DFT results

Au<sub>2</sub>RhIn (P4/mmm) was studied in r2SCAN meta-GGA, where its elastic constant (C11) equals 218 GPa, its elastic constant (C12) equals 144 GPa, its elastic constant (C13) equals 130 GPa, its elastic constant (C33) equals 212 GPa, its elastic constant (C44) equals 63.9 GPa and its elastic constant (C66) equals 67.8 GPa.
Y<sub>2</sub>Al<sub>3</sub>Ge<sub>2</sub> (C2/m) was studied in r2SCAN meta-GGA, where its elastic constant (C46) equals 0.0 GPa.
Within r2SCAN meta-GGA, AgPd<sub>2</sub>Te<sub>2</sub> (C2/m) is found to have an elastic constant (C44) of 16.5 GPa, an elastic constant (C55) of 16.2 GPa, an elastic constant (C66) of 7.7 GPa, an elastic constant (C15) of 4.1 GPa, an elastic constant (C25) of -3.7 GPa and an elastic constant (C35) of 0.5 GPa.
Mg<sub>2</sub>MoO<sub>4</sub>(SeO<sub>3</sub>) (P2<sub>1</sub>) was studied in r2SCAN meta-GGA, where its elastic constant (C11) equals 117 GPa, its elastic constant (C12) equals 33.6 GPa, its elastic constant (C13) equals 47.1 GPa, its elastic constant (C22) equals 59.1 GPa, its elastic constant (C23) equals 40.6 GPa and its elastic constant (C33) equals 120 GPa.
Within r2SCAN meta-GGA, TlZnAsO<sub>4</sub> (P2<sub>1</sub>) is found to have an elastic constant (C11) of 67.0 GPa, an elastic constant (C12) of 27.7 GPa, an elastic constant (C13) of 35.9 GPa, an elastic constant (C22) of 85.3 GPa, an elastic constant (C23) of 27.8 GPa and an elastic constant (C33) of 50.7 GPa.
Within r²SCAN+rVV10, C24H42As2Cl2Pt (P-1) is found to have an elastic constant (C24) of -1.8 GPa, an elastic constant (C25) of 0.3 GPa, an elastic constant (C26) of 2.4 GPa, an elastic constant (C34) of -1.2 GPa, an elastic constant (C35) of -2.8 GPa and an elastic constant (C36) of 1.7 GPa.
ScZrFe2Ge2C (Cm) was studied in r2SCAN meta-GGA, where its elastic constant (C46) equals -3.2 GPa.
Within r2SCAN meta-GGA, CaZn<sub>6</sub>Al (P4/mmm) is found to have an elastic constant (C11) of 97.9 GPa, an elastic constant (C12) of 37.6 GPa, an elastic constant (C13) of 53.9 GPa, an elastic constant (C33) of 97.5 GPa, an elastic constant (C44) of 23.6 GPa and an elastic constant (C66) of 18.4 GPa.
Ba<sub>3</sub>SnNb<sub>2</sub>O<sub>9</sub> (P-3m1) was studied in r2SCAN meta-GGA, where its elastic constant (C11) equals 192 GPa, its elastic constant (C12) equals 73.5 GPa, its elastic constant (C13) equals 70.7 GPa, its elastic constant (C33) equals 136 GPa, its elastic constant (C44) equals 36.0 GPa and its elastic constant (C14) equals -0.8 GPa.
Within r2SCAN meta-GGA, KAgF<sub>4</sub> (I4/mcm) is found to have an elastic constant (C11) of 37.2 GPa, an elastic constant (C12) of 18.0 GPa, an elastic constant (C13) of 24.7 GPa, an elastic constant (C33) of 57.2 GPa, an elastic constant (C44) of 7.6 GPa and an elastic constant (C66) of 15.1 GPa.
Ag<sub>4</sub>AuF<sub>5</sub> (Immm) was studied in r2SCAN meta-GGA, where its elastic constant (C11) equals 71.8 GPa, its elastic constant (C12) equals 86.5 GPa, its elastic constant (C13) equals 35.1 GPa, its elastic constant (C22) equals 137 GPa, its elastic constant (C23) equals 57.9 GPa and its elastic constant (C33) equals 131 GPa.
La<sub>5</sub>Pd<sub>2</sub>Au<sub>5</sub> (C2/m) was studied in r2SCAN meta-GGA, where its elastic constant (C44) equals 23.0 GPa, its elastic constant (C55) equals 18.9 GPa, its elastic constant (C66) equals 20.2 GPa, its elastic constant (C15) equals 10.4 GPa, its elastic constant (C25) equals 2.3 GPa and its elastic constant (C35) equals -2.8 GPa.